According to r²SCAN+rVV10, SnMoN [P4/nmm, #129] has a net spin moment of 0.00 μ_B/atom.
According to HSE06+SOC, ordered Mg0.5Hg0.5Te [P-4m2, #115] has an intrinsic Seebeck coefficient at 600 K of -665 μV K⁻¹ and an intrinsic Seebeck coefficient at 900 K of -432 μV K⁻¹.